compound; symmetry; method; result
monoclinic TaTi3Si4; Pm, #6; DFT (PBEsol); "conventional cell volume 116.8 Å³; number of atoms in the cell 8"
tetragonal BiSi2NbO8; I-4m2, #119; PET-OMat-S (machine-learned potential); "conventional cell volume 286.4 Å³; number of formula units Z 2"
C18H8N4O2; C2/m; rVV10; conventional cell volume (Z = 2) 613.9 Å³
tetragonal Nb2Ga; I4/mmm, #139; r2SCAN meta-GGA; "conventional cell volume (6 atoms) 102.8 Å³; volume per atom 17.13 Å³"
orthorhombic InB3O6; Ibam, #72; r2SCAN meta-GGA; "conventional cell volume 370.0 Å³; number of atoms in the cell 40"
rhombohedral ordered Mg0.2Cd0.2Hg0.6S; R3m, #160; PET-MAD-S 1.6 (machine-learned potential); conventional cell volume (hexagonal axes, 30 atoms) 758.7 Å³
tetragonal PdHgIn4; P4/mmm, #123; PET-MAD-S 1.6 (machine-learned potential); conventional cell volume (Z = 1) 143.8 Å³
tetragonal Cu6S2Se; I4/mmm, #139; HSE06 hybrid DFT; conventional cell volume (Z = 2) 273.0 Å³
TaTi2Mo5; I4/mmm; HSE06 hybrid DFT; conventional cell volume (Z = 2) 251.6 Å³
ScHfVMo3C6; P-6c2; r2SCAN meta-GGA; conventional cell volume (Z = 2) 253.4 Å³
MnSeO4; Cmcm; DFT (PBEsol); conventional cell volume (Z = 4) 312.9 Å³
triclinic ordered Si0.375Ge0.625O2; P1, #1; TPSS; "conventional cell volume 317.0 Å³; number of atoms in the cell 24; volume per atom 13.21 Å³"
Sr2Ca2Sb2Se; I4/mmm; r2SCAN meta-GGA; "conventional cell volume 489.6 Å³; number of atoms in the cell 14"
monoclinic In3Te2; C2/m, #12; r2SCAN meta-GGA; "conventional cell volume 309.7 Å³; number of formula units Z 2"
rhombohedral SrBiSbB2O7; R3, #146; HSE06 hybrid DFT; "conventional cell volume (hexagonal axes) 481.3 Å³; number of formula units Z 3"
La6BiS7; R3; r2SCAN meta-GGA; "conventional cell volume (hexagonal axes, Z = 3) 1066 Å³; volume per atom 25.39 Å³"